First-principles data

compound & space group & theory & remark & electron effective mass [m₀] \\
\hline
YLaSe$_4$ & C2/m & GGA-PBEsol & - & 0.40 \\
C20H16 & P-1 & DFT-LDA & doubtful & 4.99 \\